Y<sub>3</sub>NiAl (space group Pnma) was studied in r²SCAN, where its colour CIELAB (L*) equals 79, its colour CIELAB (a*) equals 0.00, its colour CIELAB (b*) equals 0.00 and its colour CIELAB (C*) equals 0.00. Within r²SCAN, Mg<sub>5</sub>Si<sub>3</sub> (space group I4/mcm) is found to have a colour CIELAB (L*) of 79, a colour CIELAB (a*) of 3, a colour CIELAB (b*) of -6 and a colour CIELAB (C*) of 7.